Computed values

[DFT (r2SCAN)] Ag2MnSiSe4 (Pc): unit cell volume = 397.6 Å³, number of atoms in the cell = 16
[DFT (r2SCAN)] Ti4Nb3Pt2 (P-3m1): unit cell volume = 145.7 Å³, number of atoms in the cell = 9